First-principles data

Within PET-OMat-S (machine-learned potential), the neutral Y vacancy (6-fold site) in Al₂Y₃ [P4/mbm, No. 127] (30-atom supercell, Y-rich conditions) is found to have a ΔE_f of 2.84 eV.

Within optB88-vdW, a neutral In antisite on the Ga site (site 1 of 2) in ordered BaIn₀.₅Ga₁.₅ [Fmmm, No. 69] (pure-element reservoirs, 24-atom supercell) (remark: doubtful: it includes the strain energy of another functional's geometry) is found to have a ΔE_f of 0.30 eV.

The neutral As vacancy (site 4 of 4) in Al₃As₄In₄Sb₃ [Imm2, No. 44] (pure-element reservoirs, 28-atom supercell) was studied in SCAN+rVV10 (remark: doubtful: it includes the strain energy of another functional's geometry), where its ΔE_f equals 2.81 eV.

A neutral Sr vacancy in SrZn2 [Imma] (Sr-rich) was studied in r2SCAN meta-GGA, where its ΔE_f equals 1.95 eV.

Within r2SCAN+SOC, a neutral Ga vacancy (site 4 of 6) in Ga6N5Sb [Pm] (24-atom cell, from the pure elements) is found to have a ΔE_f of 3.98 eV.

Within DFT-LDA, a neutral Ni-on-Hf antisite (14-fold site) in HfPdNiAl [P-6m2] (32-atom cell, from the pure elements) (remark: doubtful: it includes the strain energy of another functional's geometry) is found to have a ΔE_f of 2.90 eV.

Within HSE06 hybrid DFT, the neutral Ga vacancy (4-fold site) in Ba₃Ga₅ [P6₃/mmc, No. 194] (32-atom supercell, Ga-rich conditions) (remark: doubtful: it includes the strain energy of another functional's geometry) is found to have a ΔE_f of 1.66 eV.

A neutral Ti vacancy (15-fold site) in Ti3Fe [Cmcm] (24-atom cell, Fe-rich) was studied in r2SCAN meta-GGA, where its ΔE_f equals 2.73 eV.

Within r2SCAN meta-GGA, the neutral Cu vacancy in CuHf₅Pb₃ [P6₃/mcm, No. 193] (copper chemical potential at its upper limit) is found to have a ΔE_f of 0.70 eV.

The neutral Sr vacancy (site 2 of 2) in GeSe₄Sr₃ [Pmn2₁, No. 31] (pure-element reservoirs, 32-atom supercell) was studied in HSE06 hybrid DFT, where its ΔE_f equals 5.62 eV.

Within r2SCAN+rVV10, a neutral Ti antisite on the Al site (site 2 of 2) in Al₂Co₂Ir₂MnTi [P4̄m2, No. 115] (pure-element reservoirs, 32-atom supercell) (remark: doubtful: it includes the strain energy of another functional's geometry) is found to have a ΔE_f of 0.21 eV.

The neutral Rh vacancy (site 2 of 3) in B₆Rh₈Sr₃ [Fmmm, No. 69] (pure-element reservoirs, 34-atom supercell) was studied in r2SCAN+SOC (remark: doubtful: it includes the strain energy of another functional's geometry), where its ΔE_f equals 2.92 eV.

The neutral S vacancy (6-fold site) in β-BiCsS₂ [P2₁/c, No. 14] (pure-element reservoirs, 32-atom supercell) was studied in r2SCAN+D4, where its ΔE_f equals 1.90 eV.

Within r2SCAN+D4, a neutral K-on-Na antisite in KNaLi2S2 [P4mm] (24-atom cell, from the pure elements) is found to have a ΔE_f of -0.18 eV.

A neutral H interstitial in Sr2Rh3PdGe4 [P-4m2] (30-atom cell, from the pure elements) was studied in r2SCAN+SOC (remark: doubtful: it includes the strain energy of another functional's geometry), where its ΔE_f equals 0.22 eV.

Within r2SCAN meta-GGA, a neutral Ni vacancy (next to 1 Pt and 7 Si) in PtNi3Si5 [P3m1] (36-atom cell, from the pure elements) is found to have a ΔE_f of 2.08 eV.